Simulation summary

crystal  space group  functional  result  experiment
TiNbNi  Fddd  DFT-r2SCAN  E_hull 32 meV atom⁻¹; E_coh 5.49 eV per atom; total DOS at the Fermi energy 0.91 per eV per atom; bare electronic specific heat coefficient γ 6.48 mJ/(mol K²); theoretical density 7.31 g/cm³  -
KCdSn  Imm2  DFT-r2SCAN  E_hull 8 meV atom⁻¹; E_coh 1.98 eV per atom; total DOS at the Fermi energy 0.21 per eV per atom; bare electronic specific heat coefficient γ 1.50 mJ/(mol K²); theoretical density 4.84 g/cm³; formation energy with SOC -0.259 eV per atom  -
Ti3Ni2Pd2As4  Pm  DFT-r2SCAN  E_hull 13 meV atom⁻¹; E_coh 4.66 eV per atom; total DOS at the Fermi energy 0.17 per eV per atom; bare electronic specific heat coefficient γ 4.3 mJ/(mol K²); theoretical density 7.46 g/cm³  -
La5RhAg4  P4/mmm  DFT-r2SCAN  E_hull 41 meV atom⁻¹; E_coh 4.00 eV per atom; total DOS at the Fermi energy 0.86 per eV per atom; bare electronic specific heat coefficient γ 20.3 mJ/(mol K²); theoretical density 7.65 g/cm³  -
MgCo4Ga3  R-3m  DFT-r2SCAN  E_hull 46 meV atom⁻¹; E_coh 3.77 eV per atom; total DOS at the Fermi energy 0.30 per eV per atom; bare electronic specific heat coefficient γ 5.60 mJ/(mol K²); theoretical density 8.05 g/cm³  -
Ti6AuC4  Cmcm  DFT-r2SCAN  E_hull 22 meV atom⁻¹; E_coh 6.50 eV per atom; total DOS at the Fermi energy 0.36 per eV per atom; bare electronic specific heat coefficient γ 9.3 mJ/(mol K²); theoretical density 6.60 g/cm³; formation energy with SOC -0.879 eV per atom  -
Ba3Pt4Al4  Cmcm  DFT-r2SCAN  E_hull 16 meV atom⁻¹; E_coh 4.88 eV per atom; total DOS at the Fermi energy 0.49 per eV per atom; bare electronic specific heat coefficient γ 12.5 mJ/(mol K²); theoretical density 8.21 g/cm³; formation energy with SOC -0.929 eV per atom  -
La4MgCo  F-43m  DFT-r2SCAN  E_hull 19 meV atom⁻¹; E_coh 3.75 eV per atom; total DOS at the Fermi energy 0.93 per eV per atom; bare electronic specific heat coefficient γ 13.20 mJ/(mol K²); theoretical density 5.95 g/cm³  -
Nb5Rh6Cu  Immm  DFT-r2SCAN  E_hull 7 meV atom⁻¹; E_coh 6.15 eV per atom; total DOS at the Fermi energy 0.65 per eV per atom; bare electronic specific heat coefficient γ 18.5 mJ/(mol K²); theoretical density 10.46 g/cm³  -
Ca3Zn4Ge4  Immm  DFT-r2SCAN  E_hull 21 meV atom⁻¹; E_coh 3.01 eV per atom; total DOS at the Fermi energy 0.15 per eV per atom; bare electronic specific heat coefficient γ 4.0 mJ/(mol K²); theoretical density 5.21 g/cm³  -
Hf4ZrIn  C2/m  DFT-r2SCAN  E_hull 85 meV atom⁻¹; E_coh 5.65 eV per atom; total DOS at the Fermi energy 1.03 per eV per atom; bare electronic specific heat coefficient γ 14.64 mJ/(mol K²); theoretical density 11.47 g/cm³; formation energy with SOC -0.067 eV per atom  -
CaPd6Au2  P42/mnm  DFT-r2SCAN  E_hull 15 meV atom⁻¹; E_coh 4.03 eV per atom; total DOS at the Fermi energy 0.77 per eV per atom; bare electronic specific heat coefficient γ 16.20 mJ/(mol K²); theoretical density 12.07 g/cm³; formation energy with SOC -0.307 eV per atom  -
SrCuTe2Se4  I-42m  r²SCAN+rVV10  E_hull 88 meV atom⁻¹; E_coh 3.32 eV per atom; total DOS at the Fermi energy 0.42 per eV per atom; bare electronic specific heat coefficient γ 7.92 mJ/(mol K²); theoretical density 5.76 g/cm³; formation energy with SOC -0.581 eV per atom  -
La5Rh2In2  Cmce  DFT-r2SCAN  E_hull 82 meV atom⁻¹; E_coh 4.53 eV per atom; total DOS at the Fermi energy 0.71 per eV per atom; bare electronic specific heat coefficient γ 15.12 mJ/(mol K²); theoretical density 7.05 g/cm³  -
Mg2Au3In  P4/mmm  DFT-r2SCAN  E_hull 38 meV atom⁻¹; E_coh 3.15 eV per atom; total DOS at the Fermi energy 0.27 per eV per atom; bare electronic specific heat coefficient γ 3.84 mJ/(mol K²); theoretical density 11.34 g/cm³; formation energy with SOC -0.465 eV per atom  -
La3CSe2  C2/c  r²SCAN+rVV10  E_hull 34 meV atom⁻¹; E_coh 5.89 eV per atom; total DOS at the Fermi energy 0.34 per eV per atom; bare electronic specific heat coefficient γ 4.86 mJ/(mol K²); theoretical density 6.25 g/cm³  -
V2RuRh3  P2/m  DFT-r2SCAN  E_hull 68 meV atom⁻¹; E_coh 5.65 eV per atom; total DOS at the Fermi energy 0.78 per eV per atom; bare electronic specific heat coefficient γ 11.04 mJ/(mol K²); theoretical density 10.51 g/cm³  -
Ca4PtAg  P4/mmm  DFT-r2SCAN  E_hull 79 meV atom⁻¹; E_coh 3.28 eV per atom; total DOS at the Fermi energy 0.43 per eV per atom; bare electronic specific heat coefficient γ 6.06 mJ/(mol K²); theoretical density 4.24 g/cm³; formation energy with SOC -0.449 eV per atom  -
Ca4GaN  Cmcm  r²SCAN+rVV10  E_hull 31 meV atom⁻¹; E_coh 3.42 eV per atom; total DOS at the Fermi energy 0.40 per eV per atom; bare electronic specific heat coefficient γ 5.70 mJ/(mol K²); theoretical density 2.65 g/cm³  -
La4Pt3Si  Pmm2  DFT-r2SCAN  E_hull 24 meV atom⁻¹; E_coh 5.81 eV per atom; total DOS at the Fermi energy 0.65 per eV per atom; bare electronic specific heat coefficient γ 12.32 mJ/(mol K²); theoretical density 9.44 g/cm³; formation energy with SOC -1.112 eV per atom  -
LaCu3O4  Pm-3n  DFT-r2SCAN  E_hull 65 meV atom⁻¹; E_coh 4.95 eV per atom; total DOS at the Fermi energy 0.34 per eV per atom; bare electronic specific heat coefficient γ 6.40 mJ/(mol K²); theoretical density 6.89 g/cm³  -
Y9In3N2  P-3m1  DFT-r2SCAN  E_hull 41 meV atom⁻¹; E_coh 4.75 eV per atom; total DOS at the Fermi energy 0.63 per eV per atom; bare electronic specific heat coefficient γ 21.0 mJ/(mol K²); theoretical density 5.71 g/cm³  -
Cs3Bi2  C2/c  r²SCAN+rVV10  E_hull 22 meV atom⁻¹; E_coh 2.02 eV per atom; total DOS at the Fermi energy 0.59 per eV per atom; bare electronic specific heat coefficient γ 7.00 mJ/(mol K²); theoretical density 5.36 g/cm³; formation energy with SOC -0.578 eV per atom  -
SrCuAlSi2  I-4m2  DFT-r2SCAN  E_hull 34 meV atom⁻¹; E_coh 4.09 eV per atom; total DOS at the Fermi energy 0.17 per eV per atom; bare electronic specific heat coefficient γ 2.00 mJ/(mol K²); theoretical density 4.22 g/cm³  -
RbFeCoP2  I-4m2  DFT-r2SCAN  E_hull 13 meV atom⁻¹; E_coh 3.91 eV per atom; total DOS at the Fermi energy 0.15 per eV per atom; bare electronic specific heat coefficient γ 1.75 mJ/(mol K²); theoretical density 4.50 g/cm³  -
Cs2Mn3PuF12  C2/m  r²SCAN+U  E_hull 44 meV atom⁻¹; total DOS at the Fermi energy 0.38 per eV per atom; bare electronic specific heat coefficient γ 16.2 mJ/(mol K²); theoretical density 4.58 g/cm³; density of states at the Fermi level with spin-orbit coupling 0.37 per eV per atom  -
YbPdO3  Cmcm  DFT-r2SCAN  E_hull 112 meV atom⁻¹; E_coh 4.83 eV per atom; total DOS at the Fermi energy 0.71 per eV per atom; bare electronic specific heat coefficient γ 8.40 mJ/(mol K²); theoretical density 9.63 g/cm³; formation energy with SOC -1.930 eV per atom  -
Rb3Cr2SnBr9  P-3m1  r²SCAN+U+rVV10  E_hull 42 meV atom⁻¹; total DOS at the Fermi energy 0.09 per eV per atom; bare electronic specific heat coefficient γ 3.3 mJ/(mol K²); theoretical density 4.20 g/cm³; formation energy with SOC -1.332 eV per atom  -
InGa5  Cmmm  DFT-r2SCAN  E_hull 134 meV atom⁻¹; E_coh 2.63 eV per atom; total DOS at the Fermi energy 0.34 per eV per atom; bare electronic specific heat coefficient γ 4.86 mJ/(mol K²); theoretical density 6.62 g/cm³  -
Mo2RhPd  P4/mmm  DFT-r2SCAN  E_hull 61 meV atom⁻¹; E_coh 5.27 eV per atom; total DOS at the Fermi energy 0.74 per eV per atom; bare electronic specific heat coefficient γ 6.96 mJ/(mol K²); theoretical density 11.3 g/cm³  -
NbNi2B2  Cmc21  DFT-r2SCAN  E_hull 29 meV atom⁻¹; E_coh 6.16 eV per atom; total DOS at the Fermi energy 0.51 per eV per atom; bare electronic specific heat coefficient γ 6.00 mJ/(mol K²); theoretical density 7.92 g/cm³  -
Cu3As  Pm-3m  DFT-r2SCAN  E_hull 46 meV atom⁻¹; E_coh 3.60 eV per atom; total DOS at the Fermi energy 0.28 per eV per atom; bare electronic specific heat coefficient γ 2.64 mJ/(mol K²); theoretical density 8.66 g/cm³  Cu3As (domeykite, I-43d): density 8.05 g/cm³ (294 K)